First-principles data

r²SCAN gives InZnBiS4 (space group Imma) (300 K) a third-order anharmonic force in classically sampled thermal configurations as a percent of the harmonic force of 20, a four-phonon scattering as a percentage of all scattering of heat-carrying phonons of 10 and a wave-like tunneling share of κL in percent of 10.